AlNH2 (space group Cm, monoclinic) / HSE06+D3(BJ) / volume of the conventional unit cell 75.93 Å³ / number of formula units Z 2 / volume per atom 9.492 Å³
BeBP2 (space group P-4m2) / r2SCAN / conventional cell volume 52.52 Å³ / number of atoms in the cell 4 / volume per atom 13.13 Å³
Mo2AlC MAX phase / r2SCAN / conventional cell volume (8 atoms) 105.7 Å³
Ag5AuGe2 (space group Amm2) / PET-MAD-S 1.6 (machine-learned potential) / cell volume V (Z = 2) 278.2 Å³